Ga2RhLa in P21/m / r2SCAN / mean Bader basin volume V_Bader of La 22.1 Å³ / mean Bader basin volume V_Bader of Rh 21.1 Å³ / mean Bader basin volume V_Bader of Ga 18.5 Å³
Ti(SO4)2 (titanic sulfate) in R3 / r2SCAN / E_above_hull 22 meV per atom / cohesive energy 4.88 eV/atom / volumetric mass density 2.66 g/cm³
SnMoTi2 in Cmcm / r2SCAN / resistivity–mean free path product along the worst axis 41.9 ×10⁻¹⁶ Ω m²
NpGaRb2Br6 in P21/c / r²SCAN+U / ⟨q_Bader⟩(Rb) 0.87 e / ⟨q_Bader⟩(Ga) 0.70 e / ⟨q_Bader⟩(Np) 1.98 e / ⟨q_Bader⟩(Br) -0.74 e
C8H10CoN4O6S2 in P-1 / r²SCAN+rVV10 / volume magnetization μ0M 0.12 T
Si(111)/SiO2(101) (I-42d) stack / r²SCAN+rVV10 with HSE06 band edges / valence band offset Ev(Si) − Ev(SiO2) 4.22 eV / conduction band offset Ec(Si) − Ec(SiO2) -2.49 eV; vs experiment: the interface of Si with SiO2 (amorphous): valence band offset = 4.6 eV (in size, film), conduction band offset = 3.14 eV (SiO2's edge is the higher, film, thermal oxide on silicon, photoemission)
Nb3SiC in Cmcm, compare: mixture / LDA / volume in the local-density approximation 13.89 Å3/atom / LDA formation energy -0.703 eV/atom
Nb2AgBa3O9 in C2/m / r2SCAN / ⟨q_Bader⟩(Ag) 1.05 e / ⟨q_Bader⟩(Ba) 1.61 e / ⟨q_Bader⟩(Nb) 2.80 e / ⟨q_Bader⟩(O) -1.28 e
CuYBaSe3 in Cmcm, magnesium replacing yttrium (Mg(Y)) / r²SCAN+rVV10 with HSE06 band edges / E(0/−1) - E_VBM 0.04 eV / E_CBM - E(0/−1) 1.74 eV
amorphous Si43H27N19C11 at 2.279 g/cm³ / r2SCAN (remark: a learned potential made the glass) / static k value 8.526
Ta3Ba4NaO12 in Im-3m / r²SCAN+rVV10 / heat of formation -3.24 eV/atom
EuHCl (europium hydride chloride) in P4/nmm / r2SCAN / magnetic moment 2.33 μB per atom
Ag2In2Te3S in C2 / r²SCAN+rVV10 / bulk modulus B0 45 GPa
Ca8PdSn2 in C2/m / r2SCAN / interband contribution to ε2 at 0.5 eV 36 / interband contribution to ε2 at 0.75 eV 32 / interband contribution to ε2 at 1 eV 25 / interband contribution to ε2 at 1.25 eV 22 / interband contribution to ε2 at 1.5 eV 14 / interband contribution to ε2 at 2 eV 14
AlTiPd2 in P4/mmm / r2SCAN / CIELAB lightness L* 73 / CIELAB a* 5 / b* value 4 / C* (CIELAB color) 6
AgTl4K3Cl8 in R-3m / r²SCAN+rVV10 / atomic volume 29.7 Å3/atom